Computed values

According to PBEsol, cubic Ti2TaCd (Fm-3m, No. 225) has a compression modulus of 136 GPa.
According to r2SCAN+rVV10, C14H8CuF4N4O4 (P-1) has a compression modulus of 17 GPa.
According to r2SCAN+rVV10, orthorhombic BaIn2Te2Se2 (Cccm, No. 66) has an electron band mass of 0.39 mₑ.
According to r2SCAN, LaCrSe3 (Pnma) (at 300 K) has a median velocity of phonons carrying heat along the best-conducting direction of 1.6 km s⁻¹ and a median lifetime of phonons carrying heat along the best-conducting direction of 7.6 ps.
At the r2SCAN level, orthorhombic LaZrCu (Cmcm, No. 63) shows a real part ε1 of the complex permittivity for 633 nm light of -0.64 and a dielectric loss factor ε″ at 633 nm wavelength of 22.
According to r2SCAN with HSE06 band edges, antisite Sb on the Ge sublattice (SbGe) in monoclinic AgGeSbO5 (C2/c, No. 15) (remark: further charges may be stable) has a transition level ε(+1/-1) measured from the VBM of 1.95 eV.
At the r2SCAN level, tetragonal Rh2GaAl (P4/mmm, No. 123) shows a principal EFG component Vzz at the Al site of -0.33 ×10²¹ V/m², an Al quadrupolar asymmetry parameter ηQ of 0.00, an Al NQCC (absolute value) of 1.18 MHz and a highest nuclear quadrupole resonance frequency of aluminum of 0.354 MHz.
According to r2SCAN, rhombohedral Ca4RhO6 (R-3c, No. 167) has an average phonon frequency of the Ca atoms of 215 1/cm, an average phonon frequency of the Rh atoms of 263 1/cm and an average phonon frequency of the O atoms of 382 1/cm.
At the r2SCAN and HSE06 level, CuGaCr4S8 (F-43m) shows a max. longitudinal piezo coefficient e of 0.05 C/m², a max. longitudinal piezo coefficient d of 0.4 pC/N, a largest shear piezoelectric strain coefficient of 0.8 pC/N, an unsigned hydrostatic piezo coefficient dh of 0.0 pC/N, a maximum longitudinal piezoelectric voltage coefficient of 4.8 mV m/N and a largest squared electromechanical coupling coefficient for thickness vibration of 0.0 %.
At the r2SCAN+rVV10 with HSE06 band edges level, a B self-interstitial (B_{i}) in h-boron nitride shows a number of unpaired electrons (q = +3) of 0.00, a number of unpaired electrons (q = +1) of 0.00, a number of unpaired electrons (q = 0) of 1 and a number of unpaired electrons (q = -2) of 1.
According to r2SCAN, trigonal Ba3In2PaO9 (P-3m1, No. 164) has an absolute local spin moment on O including SOC of 0.08 μ_B and a net spin moment μS from a spin-orbit calculation of 0.76 μB per formula unit.
At the r2SCAN level, ZrSnS2 (R-3m) shows an interband part of Im ε(ω) at a photon energy of 0.5 eV of 15, an interband part of Im ε(ω) at a photon energy of 0.75 eV of 17, an interband part of Im ε(ω) at a photon energy of 1 eV of 15, an interband part of Im ε(ω) at a photon energy of 1.25 eV of 10, an interband part of Im ε(ω) at a photon energy of 1.5 eV of 11 and an interband part of Im ε(ω) at a photon energy of 2 eV of 6.1.
At the r2SCAN level, monoclinic Au2RuO3 (Pm, No. 6) shows a largest site-resolved magnetic moment of 1.08 μ_B, a magnetization of 0.03 T and a spin polarization ratio at the Fermi energy (absolute value) of 1 %.
According to r2SCAN+rVV10, Sc3GeC (Pm-3m) has an E_form of -0.87 eV atom⁻¹.
At the r2SCAN+DMFT at 600 K with no U on the anions level, triclinic AgSnF6 (P-1, No. 2) (double counting: following, bands: r2scan, kelvin: 600) shows a proportion of states on the magnetic ions at the poorer edge of the DMFT band gap, defined as 0 if the gap is absent or set by a broad band of 36 %.
At the HSE06 + spin-orbit coupling level, holes in Bi2SiO5 (C2/c) shows a 300 K Seebeck coefficient when doped to 1e+18 carriers per cubic centimeter of 747 μV/K, a 300 K Seebeck coefficient when doped to 1e+19 carriers per cubic centimeter of 549 μV/K and a 300 K Seebeck coefficient when doped to 1e+20 carriers per cubic centimeter of 350 μV/K.
According to WC, cubic Sr6Ga2O (Fm-3m, No. 225) has a DOS near EF (about ±0.2 eV) of 1.267 states/eV per atom.
At the r2SCAN level, amorphous molybdenum-tungsten-nickel-silicon (38 at.% Mo, 18 at.% W, 13 at.% Ni and 31 at.% Si) (remark: a learned potential made the glass) shows a phonon heat capacity Cv(100 K) in the harmonic approximation of 0.150 J/g·K, a phonon heat capacity Cv(150 K) in the harmonic approximation of 0.203 J/g·K, a phonon heat capacity Cv(200 K) in the harmonic approximation of 0.233 J/g·K, a phonon heat capacity Cv(250 K) in the harmonic approximation of 0.251 J/g·K, a phonon heat capacity Cv(300 K) in the harmonic approximation of 0.261 J/g·K and a phonon heat capacity Cv(400 K) in the harmonic approximation of 0.273 J/g·K.
At the r2SCAN with HSE06 band edges level, antisite Sr on the Bi sublattice (SrBi) in orthorhombic Sr2Bi2O7 (Imma, No. 74) (crystallographic site 4d, (x, y, z) = (0.25, 0.25, 0.75)) (remark: further charges may be stable) shows a transition level ε(0/-1) measured from the VBM of 1.50 eV, a transition level ε(0/-1) measured down from the CBM of 0.17 eV, a transition level ε(-1/-3) measured from the VBM of 1.56 eV and a transition level ε(-1/-3) measured down from the CBM of 0.11 eV.
At the r2SCAN+rVV10 shifted to the HSE06 gap level, TlGdS2 (R-3m) shows a long-wavelength index of refraction of 2.60, a high-frequency relative permittivity of 6.76, an optical constant n at 589 nm of 2.79, a double refraction at long wavelengths of 0.054, a birefringence Δn at 589 nm of 0.066 and a direct absorption edge (α = 1 μm⁻¹) of 3.12 eV.
According to r2SCAN, Sc2Co2Zn (C2/c) has a calculated bandgap energy of 0.00 eV.
According to r2SCAN, Zr2Cr3Ir (Cmcm) has a density of 8.99 g/cm^3.
At the r2SCAN level, monoclinic Sc2Ga3Si2 (C2/m, No. 12) shows a Fermi-level DOS projected onto Sc 3d orbitals (per eV per Sc atom) of 0.49, a Fermi-level DOS projected onto Ga 4s orbitals (per eV per Ga atom) of 0.043, a Fermi-level DOS projected onto Ga 4p orbitals (per eV per Ga atom) of 0.14 and a Fermi-level DOS projected onto Si 3p orbitals (per eV per Si atom) of 0.14.
According to r2SCAN + spin-orbit coupling, trigonal phosphorus (P-3m1, No. 164) (remark: The undoped crystal's own electrons and holes change the coefficient by 10 μV/K or more up to 10¹⁹ per cm³ at 600 K and up to 10²⁰ at 900 K, and the second set's often at heavier doping and lower temperature too. Those values, of which some even have their sign reversed, hang on the gap, and on giving electrons and holes the same relaxation time. r2SCAN usually makes a gap too narrow. HSE06 gives these bands a gap of 0.81 eV) has an intrinsic conductivity normalised by the relaxation time τ at 300 K of 0.0078 ×10¹⁸ per Ω m s, an intrinsic conductivity normalised by the relaxation time τ at 600 K of 0.60 ×10¹⁸ per Ω m s and an intrinsic conductivity normalised by the relaxation time τ at 900 K of 3.2 ×10¹⁸ per Ω m s.